According to r²SCAN, SnGe [Pmna] has a unit-cell volume of 229.6 Å³ and a number of formula units Z of 4.
According to r²SCAN, Ag$_2$InGaSSe$_3$ [P1, #1] has a unit cell volume (8 atoms) of 203.9 Å³ and a volume per atom of 25.49 Å³.